Computed values

Sr3Sb2P [P-62m] / DFT (PBEsol) / cell volume V 398.8 Å³ / number of formula units Z 2 / volume per atom 33.23 Å³
monoclinic NaSbPo$_{2}$ [C2/c] / r²SCAN+rVV10 / cell volume V 545.1 Å³ / number of atoms in the cell 16
tetragonal BaMg$_{2}$Cu$_{3}$ [P4/mmm] / DFT (r2SCAN) / cell volume V 116.4 Å³ / number of atoms in the cell 6 / volume per atom 19.40 Å³
monoclinic Hg$_{4}$Zn$_{3}$Cd$_{3}$S$_{6}$Te$_{4}$ [Cm] / SevenNet-0 (machine-learned potential) / cell volume V (40 atoms) 1131 Å³
rhombohedral InGaAsP [R3m] / DFT (r2SCAN) / cell volume V (hexagonal axes, 12 atoms) 291.2 Å³
monoclinic BaPtAs$_{2}$ [Cm] / r²SCAN+rVV10 / cell volume V (8 atoms) 207.0 Å³
V5W3 [P4/mmm] / DFT (PBEsol) / cell volume V 111.2 Å³ / number of formula units Z 1
rhombohedral KTlPb$_{2}$Cl$_{6}$ [R3] / DFT (LDA) (remark: doubtful: it relaxed to a cell whose proportions differ from the given one's by over 8%) / cell volume V (hexagonal axes, Z = 3) 897.1 Å³